DFT results

| Formula | Space group | Method | Calculated E<sub>g</sub>^SOC [eV] | lab value |
|---|---|---|---|---|
| AgInS<sub>2</sub> (silver indium sulfide) | P3m1 | DFT-HSE06 | 0.00 | AgInS2 (phase not stated): band gap = 1.9 eV (300 K, thermal gap) |